Crystal & Symmetry & Case & Functional & Remark & Result \\
\hline
Sr4In2N & I41/amd & - & DFT (r2SCAN) & - & formation energy from the elements -0.6 eV atom⁻¹ \\
TaCrNi14 & P4/mmm & - & DFT (r2SCAN) & - & total spin moment (SOC included) 5.88 μB per formula unit \\
TaP (001) grown on V3Sn (100) & - & - & r²SCAN+rVV10 & - & shortest interatomic distance across the interface 2.49 Å \\
La4Zn2O & I4/mmm & (103) surface & DFT (r2SCAN) & - & specific surface energy 0.9 J m-2 \\
RhPt2Zn4 & I4/mmm & - & LAK & doubtful: it includes the strain energy of another functional's geometry & formation energy from the elements -0.5 eV atom⁻¹ \\
C10H10F3NO7 & P-1 & - & r²SCAN+rVV10 shifted to the HSE06 gap & - & direct absorption edge (α = 1 μm⁻¹) 6.33 eV; calculated absorption threshold measured from the band-gap energy 0.01 eV; direct absorption edge (α = 10 μm⁻¹) 6.74 eV; absorption coefficient at 589 nm from direct transitions 0.00 per μm; maximum theoretical PV efficiency for a 0.5-micrometer-thick absorber (direct absorption only) 0.0 % \\
trirutile magnesium tantalate & - & - & DFT (r2SCAN) & - & Fröhlich coupling constant α_h 3.1; Fröhlich coupling constant α_e 3.1 \\
C4H8CoO7 & P-1 & - & r²SCAN+U+rVV10 & - & hole eff. mass (in-plane) 23 m_e; density of states effective mass of holes 12 m_e; effective density of states for holes at T = 300 K 1e+21 cm^-3; VB1–VB2 splitting in the spin channel of the VBM 0.14 eV; magnitude of the VBM offset between spin channels 0.15 eV \\
K2Na4Be2O5 & P42/mnm & Be interstitial & r²SCAN with HSE06 band edges & further charges may be stable & double donor level (+2/+1) above E_v 2.92 eV; double donor level (+2/+1) below E_c 1.23 eV; donor level (+1/0) above E_v 3.89 eV; donor level (+1/0) below E_c 0.26 eV \\
Mg2CdZnO4 & P4mm & - & revTPSS & - & m_h* (harmonic average over directions) 0.657 m_e \\
vanadium pentoxide & Cc & vacancy on the vanadium sublattice, site 4a at 0 0.13 0 & r²SCAN with HSE06 band edges & - & unpaired electron number in the q = +3 state 0.00; unpaired electron number in the q = +2 state 1; unpaired electron number in the q = +1 state 0.00; unpaired electron number in the q = -1 state 2; unpaired electron number in the q = -5 state 0.00 \\
Ca4As3 & Pbam & P incorporated on the As sublattice, site 8i at 0.16 0.18 0.23 & r²SCAN+rVV10 with HSE06 band edges & further charges may be stable & transition level (+2/0) above E_v 0.15 eV; transition level (+2/0) below E_c 0.97 eV \\
BaNb8O14 & Pbam & at 300 K & DFT (r2SCAN) & - & lattice thermal conductivity along the a axis within a single 100 nm grain 2.9 W/(m K); single-grain lattice thermal conductivity κ_l (b axis, 100 nm grain) 3.8 W/(m K); lattice contribution to the thermal conductivity along c within one grain of size 100 nm 4.8 W/(m K) \\
BaLaRh4 & F-43m & - & DFT (r2SCAN) & - & shear modulus 38 GPa; Young's modulus E 102 GPa \\
Zn3Al2SeS5 & R3 & - & DFT (r2SCAN) & - & effective hole mass parallel to the ab plane 3.5 m_e; c-axis hole mass m_h,c 0.61 m_e \\
CrAl14 & P42/mnm & - & DFT (r2SCAN) & - & orbital-resolved DOS at E_F for Cr 3d (eV⁻¹ per Cr atom) 0.88; orbital-resolved DOS at E_F for Al 3p (eV⁻¹ per Al atom) 0.24 \\
Mo3ReSi8 & P3221 & - & DFT (r2SCAN) & - & formation energy from the elements -0.3 eV atom⁻¹ \\
KCa2Cd2Sb3 & Pnma & - & r²SCAN+rVV10 & - & average QTAIM atomic volume of K 21.1 Å^3; average QTAIM atomic volume of Ca 15.6 Å^3; average QTAIM atomic volume of Cd 24.1 Å^3; average QTAIM atomic volume of Sb 44.2 Å^3 \\
Ba3YPt2O9 & P-3m1 & - & hybrid DFT (HSE06) & - & largest unsigned sphere-projected magnetic moment among platinum sites 0.18 μB; largest unsigned sphere-projected magnetic moment among oxygen sites 0.11 μB \\
non-crystalline Al0.65Si0.35OxNy (N/(N+O) = 0.48) & - & - & DFT (r2SCAN) & a learned potential made the glass & static k value 9.16 \\
Ag3PuCl2F6 & P-1 & - & hybrid DFT (HSE06) & - & calculated energy gap 0.1 eV \\
La3TiAs5 & P63/mcm & electrons & HSE06 + SOC & - & Seebeck coefficient (1e+18 cm⁻³ doping, 600 K) 18 uV/K; Seebeck coefficient (1e+19 cm⁻³ doping, 600 K) 18 uV/K; Seebeck coefficient (1e+20 cm⁻³ doping, 600 K) 19 uV/K; Seebeck coefficient (1e+21 cm⁻³ doping, 600 K) 20 uV/K \\
Cr3C (011)/MgSiN2 (010) Schottky contact, lattice match 3 & - & - & r²SCAN+rVV10 with HSE06 band edges & this method failed a lab check: a barrier's change between two metals on one substrate & Schottky barrier Φ_n 2.50 eV; Schottky barrier Φ_p 3.09 eV \\
Cs2ReO2F4 & C2/m & - & DFT (r2SCAN) & - & cell volume per atom 19 A^3/atom \\